First-principles data

We ran GGA-PBEsol on AgZnAsSe4 (space group I-4) and found that its conventional cell volume is 328.7 Å³ and its number of atoms in the cell is 14.
We ran r2SCAN+rVV10 on Rb₂NpI₄Br₂ (space group #12) and found that its conventional cell volume (18 atoms) is 737.3 Å³.
When ZrSnS4 (space group Imma) is calculated with LDA, the conventional cell volume (Z = 4) is 536.8 Å³ and the volume per atom is 22.36 Å³.
When Na2SrOsO6 (space group Fm-3m) is calculated with r2SCAN+D3(BJ), the conventional cell volume (40 atoms) is 602.9 Å³.
We ran r²SCAN on Mg2InN (space group Pmmn) and found that its conventional cell volume is 133.0 Å³ and its number of formula units Z is 2.
When Ti₂SiTe₆ (space group #12) is calculated with PBE+D3(BJ), the conventional cell volume is 460.8 Å³ and the number of atoms in the cell is 18.
We ran r2SCAN+rVV10 on TaCu₂ (space group #69) and found that its conventional cell volume (12 atoms) is 162.4 Å³ and its volume per atom is 13.53 Å³.
We ran GGA-PBEsol on Hf₂CN (space group #123) and found that its conventional cell volume is 47.27 Å³ and its number of formula units Z is 1.
When ordered Hf₀.₄Zr₀.₂Ti₀.₄N (space group #44) is calculated with GGA-PBEsol, the conventional cell volume (20 atoms) is 213.8 Å³.
We ran Tersoff (force field) on ordered Si₀.₅Ge₀.₅ (space group #115) and found that its conventional cell volume is 170.2 Å³, its number of atoms in the cell is 8 and its volume per atom is 21.27 Å³.
We ran MACE-MPA-0 (machine-learned potential) on RuSi (ruthenium monosilicide) (space group #62) and found that its conventional cell volume is 110.5 Å³ and its number of atoms in the cell is 8.
We ran LDA on MnFe2Si (space group Fm-3m) and found that its conventional cell volume (16 atoms) is 164.4 Å³.
When PtPd (space group #59) is calculated with PET-OMAD-S (machine-learned potential), the conventional cell volume is 58.89 Å³ and the number of formula units Z is 2.
We ran MACE-MPA-0 (machine-learned potential) on VHf₂NbC₄ (space group #47) and found that its conventional cell volume (Z = 1) is 91.65 Å³.
We ran HSE on ordered Ba₀.₅Ca₀.₅ZnGe (space group #164) and found that its conventional cell volume (6 atoms) is 148.3 Å³.
When LiCrV(PO₄)₂(OH)₂ (space group #1) is calculated with r2SCAN+U, the conventional cell volume (Z = 1) is 172.9 Å³.